Calculated properties

At the PET-MAD-S 1.6 (machine-learned potential) level, beta′-NbRu (remark: doubtful: it relaxed to a cell whose proportions differ from the given one's by over 8%) shows a unit-cell volume (2 atoms) of 31.78 Å³ and a volume per atom of 15.89 Å³.

According to r²SCAN, spinel HgIn₂S₄ has a cell volume (56 atoms) of 1310 Å³.

At the WC level, orthorhombic BaInZnGa₂ (#22) shows a cell volume V of 463.6 Å³ and a number of formula units Z of 4.

At the AM05 level, trigonal ordered Mg₀.₂₅Zn₀.₇₅Se (#156) shows a unit cell volume (8 atoms) of 187.1 Å³ and a volume per atom of 23.38 Å³.

At the r²SCAN level, rhombohedral MgTiF₆ (#148) shows a conventional cell volume (hexagonal axes, 24 atoms) of 315.8 Å³.

According to PET-MAD-S 1.6 (machine-learned potential), cubic TlZnF₃ (#221) has a unit cell volume of 69.77 Å³ and a number of formula units Z of 1.

At the PET-MAD-S 1.6 (machine-learned potential) level, tetragonal Zr₂MoPd (#123) shows a unit cell volume of 74.93 Å³, a number of atoms in the cell of 4 and a volume per atom of 18.73 Å³.

At the MS2 level, tetragonal SbHF₂ (#123) shows a unit cell volume (Z = 1) of 77.86 Å³.